First-principles data

r2SCAN gives Ti3NbC4 [Cmmm] a phonon-limited resistivity at 300 K along the best direction of 15.22 μΩ cm.

r2SCAN predicts that Ca5YAu6 [Immm, #71] has a colour CIELAB (L*) of 72, a colour CIELAB (a*) of 23, a colour CIELAB (b*) of 4 and a colour CIELAB (C*) of 23.

PBEsol+SOC gives ruthenium at the platinum position (Ru_Pt) in 1T-platinum disulfide (1 in 9) (remark: doubtful) a calculated widest gap near the Fermi level of 0.265 eV. In the lab, undoped PtS2 (P-3m1) shows a band gap of 0.95 eV (layer-type structure).

r2SCAN+rVV10 gives the (1 0 -1) surface of Sr3Al2Bi4 [C2/c, #15] (outermost layer AlBi, subsurface Sr) a calculated gap at face of 0.53 eV.

r2SCAN predicts that BeGeP2 [I-42d, #122] has a vibrational free energy (50 K) of 63 meV/atom, a vibrational free energy (100 K) of 62 meV/atom, a vibrational free energy (200 K) of 53 meV/atom, a vibrational free energy (298 K) of 37 meV/atom, a vibrational free energy (600 K) of -49 meV/atom and a vibrational free energy (1000 K) of -220 meV/atom.

r2SCAN+rVV10 with HSE06 band edges predicts that Pm-3m YZn(110) on Pnma CaSc2O4(101) (remark: this method failed a lab check: a barrier's change between two metals on one substrate) has an electron barrier of 0.78 eV and a hole barrier of 4.42 eV.

r2SCAN predicts that LuRhIn5 [P4/mmm, #123] has a reflectance (450 nm) of 60 %, a reflectance (550 nm) of 58 %, a reflectance (633 nm) of 59 % and a reflectance (650 nm) of 59 %.

PBEsol, with HSE06's band energies gives AlN (aluminum nitride) [F-43m, #216] an ambipolar mobility of 50 cm²/(V s).

r2SCAN predicts that Nb4Ru5Zn [P4/mmm] has a states at the Fermi level of 0.82 per eV per atom.

r2SCAN predicts that K2AcReN4 [I-4, #82] has an electron mass (in the ab plane) of 0.73 m_e and an electron mass (along c) of 1.4 m_e.

r2SCAN predicts that HfNi5 [P6/mmm] has a plasma frequency of 4.27 eV, a rms Fermi velocity of 3.25 ×10⁵ m/s, a resistivity times mean free path of 9.83 ×10⁻¹⁶ Ω m², a lowest plasma frequency of 4.04 eV, a highest plasma frequency of 4.69 eV and a resistivity times mean free path along best axis of 7.90 ×10⁻¹⁶ Ω m².

r2SCAN gives Sc3HfCo8 [R3m] a volume of 13.6 Å³ per atom.

r2SCAN gives YFe4Ga [F-43m, #216] a reflectance (450 nm) of 51 %, a reflectance (550 nm) of 58 %, a reflectance (633 nm) of 52 % and a reflectance (650 nm) of 51 %.

MACE-MPA-0 (machine-learned potential) predicts that Y4GaSi3 [Cm] has a lowest optical phonon at the zone centre (negative if imaginary) of 101.4 cm⁻¹.

HSE06 gives Sn2Ta2O9 [C2/c, #15] a calculated band gap of 4.31 eV.

r2SCAN predicts that ScCu4Si2 [R-3m] has a volume of 13.9 Å³ per atom.